Simulation summary

With a learned potential, on slabs that it relaxed and DFT didn't, we obtain for KSnSiP2 [C2/m] an area-weighted surface energy of the Wulff shape (MLIP-relaxed slabs, no DFT relaxation) of 0.36 J/m², a percentage area of the dominant form in the equilibrium habit, from slabs optimised with a machine-learned interatomic potential and not DFT of 38 %, an equilibrium morphology flatness from MLFF-optimised slabs without DFT re-optimisation of 1.32, a Wulff shape elongation (MLIP-relaxed slabs, no DFT relaxation) of 1.79 and an equilibrium morphology sphericity (slabs optimised by ML potential, not by DFT) of 0.84.
With a learned potential, on slabs that it relaxed and DFT didn't, we obtain for Cu2MgGeSe4 [I-4] an area-weighted surface energy of the Wulff shape (MLIP-relaxed slabs, no DFT relaxation) of 0.64 J/m², a percentage area of the dominant form in the equilibrium habit, from slabs optimised with a machine-learned interatomic potential and not DFT of 32 %, an equilibrium morphology flatness from MLFF-optimised slabs without DFT re-optimisation of 1, a Wulff shape elongation (MLIP-relaxed slabs, no DFT relaxation) of 1.06 and an equilibrium morphology sphericity (slabs optimised by ML potential, not by DFT) of 0.96.